Simulation summary

β-zinc pyrovanadate (space group C2/m) was studied in r2SCAN meta-GGA, where its band center of the strongest IR absorption equals 627 cm-1, its I_IR of the strongest band equals 3364 km/mol, its total infrared absorption intensity equals 13906 km/mol and its wavenumber of the highest-lying longitudinal polar phonon equals 1010 cm-1.

tetragonal Mg2HgZnS4 (space group I-42m) was studied in r2SCAN meta-GGA, where its band center of the strongest IR absorption equals 349 cm-1, its I_IR of the strongest band equals 788 km/mol, its total infrared absorption intensity equals 2791 km/mol and its wavenumber of the highest-lying longitudinal polar phonon equals 398 cm-1.